When monoclinic Br3HSc2 (space group C2/m) is calculated with r2SCAN+rVV10, the ħω_p is 1.06 eV, the √⟨v_F²⟩ is 2.07 ×10⁵ m/s, the ρ0λ product is 95.8 ×10⁻¹⁶ Ω m², the minimum plasma energy ħω_p is 0.27 eV, the ωp,max is 1.77 eV and the resistivity × MFP along the best axis is 34.2 ×10⁻¹⁶ Ω m². When hexagonal Co2In4La3 (space group P-6) is calculated with r2SCAN, the ħω_p is 1.86 eV, the √⟨v_F²⟩ is 3.34 ×10⁵ m/s, the ρ0λ product is 52.3 ×10⁻¹⁶ Ω m², the minimum plasma energy ħω_p is 1.00 eV, the ωp,max is 2.89 eV and the resistivity × MFP along the best axis is 24.6 ×10⁻¹⁶ Ω m². When CaPt3 (space group R-3m) is calculated with r2SCAN, the ħω_p is 3.62 eV, the √⟨v_F²⟩ is 4.23 ×10⁵ m/s, the ρ0λ product is 17.7 ×10⁻¹⁶ Ω m², the minimum plasma energy ħω_p is 2.35 eV, the ωp,max is 4.11 eV and the resistivity × MFP along the best axis is 14.1 ×10⁻¹⁶ Ω m². We ran r2SCAN on monoclinic Co5Ga (space group C2/m) and found that its ħω_p is 5.70 eV, its √⟨v_F²⟩ is 4.42 ×10⁵ m/s, its ρ0λ product is 9.74 ×10⁻¹⁶ Ω m², its minimum plasma energy ħω_p is 5.22 eV, its ωp,max is 6.13 eV and its resistivity × MFP along the best axis is 8.14 ×10⁻¹⁶ Ω m². We ran r2SCAN on rhombohedral Cd3InLa4 (space group R-3m) and found that its ħω_p is 3.12 eV, its √⟨v_F²⟩ is 3.44 ×10⁵ m/s, its ρ0λ product is 20.4 ×10⁻¹⁶ Ω m², its minimum plasma energy ħω_p is 3.06 eV, its ωp,max is 3.23 eV and its resistivity × MFP along the best axis is 19.0 ×10⁻¹⁶ Ω m². When hexagonal C2Mn3Zn (space group P63/mmc) is calculated with r2SCAN, the ħω_p is 2.74 eV, the √⟨v_F²⟩ is 2.91 ×10⁵ m/s, the ρ0λ product is 21.5 ×10⁻¹⁶ Ω m², the minimum plasma energy ħω_p is 2.66 eV, the ωp,max is 2.91 eV and the resistivity × MFP along the best axis is 19.8 ×10⁻¹⁶ Ω m². We ran r2SCAN on tetragonal In4Pd5Pt4 (space group I4/m) and found that its ħω_p is 4.69 eV, its √⟨v_F²⟩ is 5.87 ×10⁵ m/s, its ρ0λ product is 14.8 ×10⁻¹⁶ Ω m², its minimum plasma energy ħω_p is 4.13 eV, its ωp,max is 4.95 eV and its resistivity × MFP along the best axis is 14.3 ×10⁻¹⁶ Ω m². When tetragonal AuRuZn (space group P4/nmm) is calculated with r2SCAN, the ħω_p is 5.28 eV, the √⟨v_F²⟩ is 6.03 ×10⁵ m/s, the ρ0λ product is 11.7 ×10⁻¹⁶ Ω m², the minimum plasma energy ħω_p is 3.05 eV, the ωp,max is 6.10 eV and the resistivity × MFP along the best axis is 8.78 ×10⁻¹⁶ Ω m². When monoclinic Cu9Ti (space group C2/m) is calculated with r2SCAN, the ħω_p is 4.08 eV, the √⟨v_F²⟩ is 4.20 ×10⁵ m/s, the ρ0λ product is 13.7 ×10⁻¹⁶ Ω m², the minimum plasma energy ħω_p is 3.31 eV, the ωp,max is 4.44 eV and the resistivity × MFP along the best axis is 11.1 ×10⁻¹⁶ Ω m². When PtAg4Au7 (space group P-1) is calculated with r2SCAN, the ħω_p is 6.43 eV, the √⟨v_F²⟩ is 10.6 ×10⁵ m/s, the ρ0λ product is 13.2 ×10⁻¹⁶ Ω m², the minimum plasma energy ħω_p is 6.07 eV, the ωp,max is 6.83 eV and the resistivity × MFP along the best axis is 11.8 ×10⁻¹⁶ Ω m². When trigonal Ca2Y (space group P-3m1) is calculated with r2SCAN, the ħω_p is 2.25 eV, the √⟨v_F²⟩ is 2.47 ×10⁵ m/s, the ρ0λ product is 26.3 ×10⁻¹⁶ Ω m², the minimum plasma energy ħω_p is 2.22 eV, the ωp,max is 2.31 eV and the resistivity × MFP along the best axis is 21.5 ×10⁻¹⁶ Ω m². We ran r2SCAN on orthorhombic InRu6Zr5 (space group Immm) and found that its ħω_p is 3.66 eV, its √⟨v_F²⟩ is 6.78 ×10⁵ m/s, its ρ0λ product is 25.4 ×10⁻¹⁶ Ω m², its minimum plasma energy ħω_p is 3.42 eV, its ωp,max is 3.89 eV and its resistivity × MFP along the best axis is 22.1 ×10⁻¹⁶ Ω m². When hexagonal AlNiZn2 (space group P63/mmc) is calculated with r2SCAN, the ħω_p is 6.53 eV, the √⟨v_F²⟩ is 9.82 ×10⁵ m/s, the ρ0λ product is 11.6 ×10⁻¹⁶ Ω m², the minimum plasma energy ħω_p is 5.62 eV, the ωp,max is 6.95 eV and the resistivity × MFP along the best axis is 10.6 ×10⁻¹⁶ Ω m². When tetragonal AgCCoLa2 (space group P4/mmm) is calculated with r2SCAN, the ħω_p is 2.67 eV, the √⟨v_F²⟩ is 3.61 ×10⁵ m/s, the ρ0λ product is 27.3 ×10⁻¹⁶ Ω m², the minimum plasma energy ħω_p is 2.60 eV, the ωp,max is 2.70 eV and the resistivity × MFP along the best axis is 26.7 ×10⁻¹⁶ Ω m². We ran r2SCAN on tetragonal AlBaGaZn2 (space group I-4m2) and found that its ħω_p is 5.47 eV, its √⟨v_F²⟩ is 7.90 ×10⁵ m/s, its ρ0λ product is 13.5 ×10⁻¹⁶ Ω m², its minimum plasma energy ħω_p is 4.27 eV, its ωp,max is 5.98 eV and its resistivity × MFP along the best axis is 11.4 ×10⁻¹⁶ Ω m². When BaGa2Sn3 (space group P6/mmm) is calculated with r2SCAN, the ħω_p is 5.96 eV, the √⟨v_F²⟩ is 9.79 ×10⁵ m/s, the ρ0λ product is 15.2 ×10⁻¹⁶ Ω m², the minimum plasma energy ħω_p is 4.60 eV, the ωp,max is 8.00 eV and the resistivity × MFP along the best axis is 9.71 ×10⁻¹⁶ Ω m². When BaRh2Ga2 (space group Fddd) is calculated with r2SCAN, the ħω_p is 0.83 eV, the √⟨v_F²⟩ is 3.42 ×10⁵ m/s, the ρ0λ product is 273 ×10⁻¹⁶ Ω m², the minimum plasma energy ħω_p is 0.66 eV, the ωp,max is 0.94 eV and the resistivity × MFP along the best axis is 220 ×10⁻¹⁶ Ω m². We ran r2SCAN on monoclinic Al2Au6Ge (space group C2/m) and found that its ħω_p is 5.97 eV, its √⟨v_F²⟩ is 9.59 ×10⁵ m/s, its ρ0λ product is 13.9 ×10⁻¹⁶ Ω m², its minimum plasma energy ħω_p is 4.61 eV, its ωp,max is 6.74 eV and its resistivity × MFP along the best axis is 11.4 ×10⁻¹⁶ Ω m². We ran r2SCAN on Ru2TaGe (space group I4/mmm) and found that its ħω_p is 4.33 eV, its √⟨v_F²⟩ is 5.63 ×10⁵ m/s, its ρ0λ product is 15.0 ×10⁻¹⁶ Ω m², its minimum plasma energy ħω_p is 2.11 eV, its ωp,max is 6.88 eV and its resistivity × MFP along the best axis is 5.91 ×10⁻¹⁶ Ω m². We ran r2SCAN on tetragonal Ni9Pt2Rh (space group P4/mmm) and found that its ħω_p is 5.87 eV, its √⟨v_F²⟩ is 3.60 ×10⁵ m/s, its ρ0λ product is 7.03 ×10⁻¹⁶ Ω m², its minimum plasma energy ħω_p is 5.73 eV, its ωp,max is 5.94 eV and its resistivity × MFP along the best axis is 6.57 ×10⁻¹⁶ Ω m². We ran r2SCAN on orthorhombic IrNbTa14 (space group Cmmm) and found that its ħω_p is 5.36 eV, its √⟨v_F²⟩ is 4.48 ×10⁵ m/s, its ρ0λ product is 8.30 ×10⁻¹⁶ Ω m², its minimum plasma energy ħω_p is 4.17 eV, its ωp,max is 6.72 eV and its resistivity × MFP along the best axis is 5.41 ×10⁻¹⁶ Ω m². We ran r2SCAN on orthorhombic CaGePt (space group Pnma) and found that its ħω_p is 4.04 eV, its √⟨v_F²⟩ is 5.54 ×10⁵ m/s, its ρ0λ product is 17.9 ×10⁻¹⁶ Ω m², its minimum plasma energy ħω_p is 3.30 eV, its ωp,max is 4.73 eV and its resistivity × MFP along the best axis is 13.7 ×10⁻¹⁶ Ω m². We ran r2SCAN on monoclinic CrNa2Se6V2 (space group C2/m) and found that its ħω_p is 0.62 eV, its √⟨v_F²⟩ is 1.14 ×10⁵ m/s, its ρ0λ product is 158 ×10⁻¹⁶ Ω m², its minimum plasma energy ħω_p is 0.32 eV, its ωp,max is 0.74 eV and its resistivity × MFP along the best axis is 117 ×10⁻¹⁶ Ω m². We ran r2SCAN on monoclinic Ba8CuIn2 (space group C2/m) and found that its ħω_p is 1.22 eV, its √⟨v_F²⟩ is 1.96 ×10⁵ m/s, its ρ0λ product is 67.6 ×10⁻¹⁶ Ω m², its minimum plasma energy ħω_p is 0.83 eV, its ωp,max is 1.64 eV and its resistivity × MFP along the best axis is 40.9 ×10⁻¹⁶ Ω m². We ran r2SCAN on orthorhombic LaP5Y4 (space group Immm) and found that its ħω_p is 1.30 eV, its √⟨v_F²⟩ is 4.92 ×10⁵ m/s, its ρ0λ product is 147 ×10⁻¹⁶ Ω m², its minimum plasma energy ħω_p is 1.28 eV, its ωp,max is 1.32 eV and its resistivity × MFP along the best axis is 143 ×10⁻¹⁶ Ω m². When cubic BCo6Nb2 (space group Fm-3m) is calculated with r2SCAN, the ħω_p is 2.41 eV, the √⟨v_F²⟩ is 2.32 ×10⁵ m/s and the ρ0λ product is 21.1 ×10⁻¹⁶ Ω m². When monoclinic BaIn2Sn (space group P21/m) is calculated with r2SCAN, the ħω_p is 2.81 eV, the √⟨v_F²⟩ is 5.11 ×10⁵ m/s, the ρ0λ product is 35.9 ×10⁻¹⁶ Ω m², the minimum plasma energy ħω_p is 1.64 eV, the ωp,max is 3.27 eV and the resistivity × MFP along the best axis is 27.3 ×10⁻¹⁶ Ω m². We ran r2SCAN on rhombohedral La2Ni3Ru (space group R-3m) and found that its ħω_p is 3.18 eV, its √⟨v_F²⟩ is 3.23 ×10⁵ m/s, its ρ0λ product is 16.2 ×10⁻¹⁶ Ω m², its minimum plasma energy ħω_p is 3.00 eV, its ωp,max is 3.51 eV and its resistivity × MFP along the best axis is 13.1 ×10⁻¹⁶ Ω m². We ran r2SCAN on tetragonal LiO6OsPb2 (space group I4/m) and found that its ħω_p is 2.13 eV, its √⟨v_F²⟩ is 3.23 ×10⁵ m/s, its ρ0λ product is 35.5 ×10⁻¹⁶ Ω m², its minimum plasma energy ħω_p is 0.94 eV, its ωp,max is 2.53 eV and its resistivity × MFP along the best axis is 25.6 ×10⁻¹⁶ Ω m². When tetragonal B4Co4Sm (space group P42/n) is calculated with r2SCAN, the ħω_p is 1.43 eV, the √⟨v_F²⟩ is 1.44 ×10⁵ m/s, the ρ0λ product is 38.1 ×10⁻¹⁶ Ω m², the minimum plasma energy ħω_p is 1.13 eV, the ωp,max is 1.90 eV and the resistivity × MFP along the best axis is 25.6 ×10⁻¹⁶ Ω m². When orthorhombic Au2Si2Y5 (space group Cmce) is calculated with r2SCAN, the ħω_p is 2.18 eV, the √⟨v_F²⟩ is 2.51 ×10⁵ m/s, the ρ0λ product is 28.7 ×10⁻¹⁶ Ω m², the minimum plasma energy ħω_p is 1.37 eV, the ωp,max is 2.71 eV and the resistivity × MFP along the best axis is 19.2 ×10⁻¹⁶ Ω m². We ran r2SCAN on orthorhombic AgMg3Pd (space group Cmcm) and found that its ħω_p is 7.27 eV, its √⟨v_F²⟩ is 10.6 ×10⁵ m/s, its ρ0λ product is 10.2 ×10⁻¹⁶ Ω m², its minimum plasma energy ħω_p is 7.00 eV, its ωp,max is 7.41 eV and its resistivity × MFP along the best axis is 9.77 ×10⁻¹⁶ Ω m².